DFT results

Calculations on orthorhombic Ir5Ca2Si4 (No. 69) with DFT-r2SCAN yield a second-order elastic constant C11 of 335 GPa, a second-order elastic constant C12 of 64.0 GPa, a second-order elastic constant C13 of 130 GPa, a second-order elastic constant C22 of 219 GPa and a second-order elastic constant C23 of 115 GPa.
Calculations on orthorhombic MnTaSi (No. 38) with DFT-r2SCAN yield a second-order elastic constant C11 of 238 GPa, a second-order elastic constant C12 of 139 GPa, a second-order elastic constant C13 of 133 GPa, a second-order elastic constant C22 of 273 GPa, a second-order elastic constant C23 of 72.2 GPa and a second-order elastic constant C33 of 320 GPa.
With DFT-r2SCAN, we obtain for monoclinic PdIrCa4 (No. 15) (remark: elastically unstable) a second-order elastic constant C46 of 6.3 GPa.
With r2SCAN+rVV10, we obtain for orthorhombic HfGeS4 (No. 36) a second-order elastic constant C11 of 141 GPa, a second-order elastic constant C12 of 16.0 GPa, a second-order elastic constant C13 of 16.3 GPa, a second-order elastic constant C22 of 31.9 GPa, a second-order elastic constant C23 of 17.4 GPa and a second-order elastic constant C33 of 77.5 GPa.
Calculations on tetragonal AlAgSiSe4 (No. 82) with r2SCAN+rVV10 and r2SCAN yield a second-order elastic constant C16 of 0.6 GPa.
Calculations on monoclinic CoCa2SrF8 (No. 10) with r2SCAN+U yield a second-order elastic constant C11 of 119 GPa, a second-order elastic constant C12 of 71.8 GPa, a second-order elastic constant C13 of 54.8 GPa, a second-order elastic constant C22 of 148 GPa, a second-order elastic constant C23 of 55.0 GPa and a second-order elastic constant C33 of 176 GPa.
With DFT-r2SCAN, we obtain for trigonal Be2CaAs2 (No. 164) a second-order elastic constant C11 of 164 GPa, a second-order elastic constant C12 of 30.0 GPa, a second-order elastic constant C13 of 33.7 GPa, a second-order elastic constant C33 of 155 GPa, a second-order elastic constant C44 of 45.1 GPa and a second-order elastic constant C14 of 13.4 GPa.
Calculations on trigonal YSrNaH6 (No. 143) with DFT-r2SCAN yield a second-order elastic constant C15 of 1.7 GPa.